{"compound": "Sr2Zr3O8", "space_group": "C2/m", "method": "HSE06 hybrid DFT", "mean distance from Sr to its 6 nearest neighbours [Å]": 2.544}